First-principles data

* C3W4Zn3Zr2 (C2/c, No. 15): r2SCAN electric field gradient V_zz at Zr 4.66 ×10²¹ V/m², asymmetry parameter η of the Zr EFG tensor 0.59, magnitude of the Zr quadrupole coupling constant 19.8 MHz, maximum zirconium nuclear quadrupole resonance (NQR) frequency 5.61 MHz
* CrZn11Zr (C2/m, No. 12): r2SCAN electric field gradient V_zz at Zr -4.94 ×10²¹ V/m², asymmetry parameter η of the Zr EFG tensor 0.47, magnitude of the Zr quadrupole coupling constant 21.0 MHz, maximum zirconium nuclear quadrupole resonance (NQR) frequency 6.06 MHz, electric field gradient V_zz at Cr -1.11 ×10²¹ V/m², asymmetry parameter η of the Cr EFG tensor 0.80
* Au4Ca5Rh (P4/mmm, No. 123): r2SCAN electric field gradient V_zz at Rh 1.54 ×10²¹ V/m², asymmetry parameter η of the Rh EFG tensor 0.00
* CdCs2S4Ti (Fddd, No. 70): r2SCAN+rVV10 electric field gradient V_zz at Cs 7.47 ×10²¹ V/m², asymmetry parameter η of the Cs EFG tensor 0.75, magnitude of the Cs quadrupole coupling constant 0.619 MHz, maximum cesium nuclear quadrupole resonance (NQR) frequency 0.125 MHz, electric field gradient V_zz at Cd -7.81 ×10²¹ V/m², asymmetry parameter η of the Cd EFG tensor 0.24
* Au7In2Sb2Sn (C2/m, No. 12): r2SCAN electric field gradient V_zz at Sb 10.9 ×10²¹ V/m², asymmetry parameter η of the Sb EFG tensor 0.49, magnitude of the Sb quadrupole coupling constant 143 MHz, maximum antimony nuclear quadrupole resonance (NQR) frequency 41.0 MHz
* HfNbPd (P4/nmm, No. 129): r2SCAN electric field gradient V_zz at Hf -3.23 ×10²¹ V/m², asymmetry parameter η of the Hf EFG tensor 0.00, magnitude of the Hf quadrupole coupling constant 263 MHz, maximum hafnium nuclear quadrupole resonance (NQR) frequency 56.4 MHz, electric field gradient V_zz at Nb 5.86 ×10²¹ V/m², asymmetry parameter η of the Nb EFG tensor 0.00
* C6H15BrN3NaO3 (P31c): r2SCAN+rVV10 electric field gradient V_zz at Br -4.74 ×10²¹ V/m², asymmetry parameter η of the Br EFG tensor 0.00, magnitude of the Br quadrupole coupling constant 35.4 MHz, maximum bromine nuclear quadrupole resonance (NQR) frequency 17.7 MHz
* O7SrV2Zn (P2_1/c, No. 14): r2SCAN electric field gradient V_zz at Sr -1.45 ×10²¹ V/m², asymmetry parameter η of the Sr EFG tensor 0.68, magnitude of the Sr quadrupole coupling constant 10.7 MHz, maximum strontium nuclear quadrupole resonance (NQR) frequency 1.72 MHz, electric field gradient V_zz at Zn -3.40 ×10²¹ V/m², asymmetry parameter η of the Zn EFG tensor 0.76
* F9K3MgV2 (P-3m1, No. 164): r2SCAN+U electric field gradient V_zz at Mg 0.064 ×10²¹ V/m², asymmetry parameter η of the Mg EFG tensor 0.00, magnitude of the Mg quadrupole coupling constant 0.306 MHz, maximum magnesium nuclear quadrupole resonance (NQR) frequency 0.092 MHz, electric field gradient V_zz at V -0.051 ×10²¹ V/m², asymmetry parameter η of the V EFG tensor 0.00
* AlN3Sc4 (P6_3/mmc, No. 194): r2SCAN electric field gradient V_zz at Al -5.51 ×10²¹ V/m², asymmetry parameter η of the Al EFG tensor 0.00, magnitude of the Al quadrupole coupling constant 19.5 MHz, maximum aluminum nuclear quadrupole resonance (NQR) frequency 5.86 MHz
* YPdSn3 (Cmmm): r2SCAN electric field gradient V_zz at Y 1.52 ×10²¹ V/m², asymmetry parameter η of the Y EFG tensor 0.51, electric field gradient V_zz at Pd -2.65 ×10²¹ V/m², asymmetry parameter η of the Pd EFG tensor 0.66, magnitude of the Pd quadrupole coupling constant 42.3 MHz, maximum palladium nuclear quadrupole resonance (NQR) frequency 11.8 MHz
* Ga3Pd2Y (P6/mmm, No. 191): r2SCAN electric field gradient V_zz at Y 7.50 ×10²¹ V/m², asymmetry parameter η of the Y EFG tensor 0.00, electric field gradient V_zz at Pd -0.12 ×10²¹ V/m², asymmetry parameter η of the Pd EFG tensor 0.00, magnitude of the Pd quadrupole coupling constant 1.85 MHz, maximum palladium nuclear quadrupole resonance (NQR) frequency 0.554 MHz
* Br3RbZn (Cmc2_1, No. 36): r2SCAN+rVV10 electric field gradient V_zz at Rb 2.06 ×10²¹ V/m², asymmetry parameter η of the Rb EFG tensor 0.09, magnitude of the Rb quadrupole coupling constant 6.66 MHz, maximum rubidium nuclear quadrupole resonance (NQR) frequency 3.33 MHz, electric field gradient V_zz at Zn -3.62 ×10²¹ V/m², asymmetry parameter η of the Zn EFG tensor 0.40
* Y2HfRh2 (P4/mbm): r2SCAN electric field gradient V_zz at Rh -8.13 ×10²¹ V/m², asymmetry parameter η of the Rh EFG tensor 0.59
* As3BaCu2Zn2 (Cmcm, No. 63): r2SCAN electric field gradient V_zz at Ba 0.87 ×10²¹ V/m², asymmetry parameter η of the Ba EFG tensor 0.43, magnitude of the Ba quadrupole coupling constant 4.94 MHz, maximum barium nuclear quadrupole resonance (NQR) frequency 2.54 MHz, electric field gradient V_zz at Cu 1.44 ×10²¹ V/m², asymmetry parameter η of the Cu EFG tensor 0.81
* Ba5Cr3O12F (P63): r2SCAN+U electric field gradient V_zz at Cr 9.41 ×10²¹ V/m², asymmetry parameter η of the Cr EFG tensor 0.20, magnitude of the Cr quadrupole coupling constant 34.1 MHz, maximum chromium nuclear quadrupole resonance (NQR) frequency 17.2 MHz, electric field gradient V_zz at F -0.164 ×10²¹ V/m², asymmetry parameter η of the F EFG tensor 0.00
* C3SnZr4 (P6_3/mmc, No. 194): r2SCAN electric field gradient V_zz at Sn -31.0 ×10²¹ V/m², asymmetry parameter η of the Sn EFG tensor 0.00
* cubic perovskite BaGeO3 (Pm-3m): r2SCAN electric field gradient V_zz at Ba 0.00 ×10²¹ V/m², electric field gradient V_zz at Ge 0.00 ×10²¹ V/m², electric field gradient V_zz at O 15.2 ×10²¹ V/m², asymmetry parameter η of the O EFG tensor 0.00, magnitude of the O quadrupole coupling constant 9.38 MHz, maximum oxygen nuclear quadrupole resonance (NQR) frequency 2.81 MHz
* C14H8CdN4O4 (P2_1/c, No. 14): r2SCAN+rVV10 electric field gradient V_zz at Cd -8.93 ×10²¹ V/m², asymmetry parameter η of the Cd EFG tensor 0.93
* BaCoMnO5Y (Cm, No. 8): r2SCAN+U electric field gradient V_zz at Co -9.11 ×10²¹ V/m², asymmetry parameter η of the Co EFG tensor 0.30, magnitude of the Co quadrupole coupling constant 92.5 MHz, maximum cobalt nuclear quadrupole resonance (NQR) frequency 19.6 MHz, electric field gradient V_zz at Mn -2.16 ×10²¹ V/m², asymmetry parameter η of the Mn EFG tensor 0.07
* NbRh3 (Pm-3m): r2SCAN electric field gradient V_zz at Nb 0.00 ×10²¹ V/m², electric field gradient V_zz at Rh -3.19 ×10²¹ V/m², asymmetry parameter η of the Rh EFG tensor 0.00
* CuFe2PdPt4 (P4mm, No. 99): r2SCAN electric field gradient V_zz at Pd -1.15 ×10²¹ V/m², asymmetry parameter η of the Pd EFG tensor 0.00, magnitude of the Pd quadrupole coupling constant 18.3 MHz, maximum palladium nuclear quadrupole resonance (NQR) frequency 5.49 MHz, electric field gradient V_zz at Cu -0.65 ×10²¹ V/m², asymmetry parameter η of the Cu EFG tensor 0.00
* Sc5Ga2As2 (Cmce): r2SCAN electric field gradient V_zz at Ga 4.87 ×10²¹ V/m², asymmetry parameter η of the Ga EFG tensor 0.11, magnitude of the Ga quadrupole coupling constant 20.1 MHz, maximum gallium nuclear quadrupole resonance (NQR) frequency 10.1 MHz, electric field gradient V_zz at As 1.34 ×10²¹ V/m², asymmetry parameter η of the As EFG tensor 0.42
* BiCuIrO5 (P-1): r2SCAN+U electric field gradient V_zz at Bi 14.0 ×10²¹ V/m², asymmetry parameter η of the Bi EFG tensor 0.56, magnitude of the Bi quadrupole coupling constant 143 MHz, maximum bismuth nuclear quadrupole resonance (NQR) frequency 23.2 MHz, electric field gradient V_zz at Cu -9.42 ×10²¹ V/m², asymmetry parameter η of the Cu EFG tensor 0.28
* C11H17ClO2 (P-1, No. 2): r2SCAN+rVV10 electric field gradient V_zz at Cl 33.2 ×10²¹ V/m², asymmetry parameter η of the Cl EFG tensor 0.14, magnitude of the Cl quadrupole coupling constant 65.5 MHz, maximum chlorine nuclear quadrupole resonance (NQR) frequency 32.9 MHz
* GaSb2Zr6 (P-62m, No. 189): r2SCAN electric field gradient V_zz at Ga -5.98 ×10²¹ V/m², asymmetry parameter η of the Ga EFG tensor 0.00, magnitude of the Ga quadrupole coupling constant 24.7 MHz, maximum gallium nuclear quadrupole resonance (NQR) frequency 12.4 MHz, electric field gradient V_zz at Sb 3.32 ×10²¹ V/m², asymmetry parameter η of the Sb EFG tensor 0.00
* Sc8Al2Sn (C2/m): r2SCAN electric field gradient V_zz at Al 0.43 ×10²¹ V/m², asymmetry parameter η of the Al EFG tensor 0.37, magnitude of the Al quadrupole coupling constant 1.51 MHz, maximum aluminum nuclear quadrupole resonance (NQR) frequency 0.441 MHz, electric field gradient V_zz at Sn -4.05 ×10²¹ V/m², asymmetry parameter η of the Sn EFG tensor 0.12
* MgNiP2Ru (I-4m2, No. 119): r2SCAN electric field gradient V_zz at Mg -0.48 ×10²¹ V/m², asymmetry parameter η of the Mg EFG tensor 0.00, magnitude of the Mg quadrupole coupling constant 2.32 MHz, maximum magnesium nuclear quadrupole resonance (NQR) frequency 0.697 MHz, electric field gradient V_zz at Ni -1.74 ×10²¹ V/m², asymmetry parameter η of the Ni EFG tensor 0.00
* Ni2SiZr2 (C2/c, No. 15): r2SCAN electric field gradient V_zz at Zr 2.18 ×10²¹ V/m², asymmetry parameter η of the Zr EFG tensor 0.94, magnitude of the Zr quadrupole coupling constant 9.28 MHz, maximum zirconium nuclear quadrupole resonance (NQR) frequency 2.48 MHz, electric field gradient V_zz at Ni -2.41 ×10²¹ V/m², asymmetry parameter η of the Ni EFG tensor 0.30
* LaBiSb (Cmce): r2SCAN+rVV10 electric field gradient V_zz at La 4.99 ×10²¹ V/m², asymmetry parameter η of the La EFG tensor 0.55, magnitude of the La quadrupole coupling constant 24.8 MHz, maximum lanthanum nuclear quadrupole resonance (NQR) frequency 5.15 MHz, electric field gradient V_zz at Bi -91.3 ×10²¹ V/m², asymmetry parameter η of the Bi EFG tensor 0.01
* Ca3MgSe4 (P4/mmm, No. 123): r2SCAN+rVV10 electric field gradient V_zz at Mg -0.66 ×10²¹ V/m², asymmetry parameter η of the Mg EFG tensor 0.00, magnitude of the Mg quadrupole coupling constant 3.16 MHz, maximum magnesium nuclear quadrupole resonance (NQR) frequency 0.947 MHz
* CaMg5In6 (Immm): r2SCAN electric field gradient V_zz at Ca 0.39 ×10²¹ V/m², asymmetry parameter η of the Ca EFG tensor 0.61, magnitude of the Ca quadrupole coupling constant 0.385 MHz, maximum calcium nuclear quadrupole resonance (NQR) frequency 0.079 MHz